## tetragonal LaZr4Zn5 (space group P4/mmm, No. 123)
r2SCAN results
field gradient Vzz (La): -18.9 ×10²¹ V/m²
field gradient's asymmetry (La): 0.00
quadrupole coupling size (La): 94.3 MHz
highest NQR line (La): 20.2 MHz

## BiGaO3 (space group Pnma), (010) surface, another cut
r2SCAN results
remark: may be polar
surface energy: 1.1 J/m2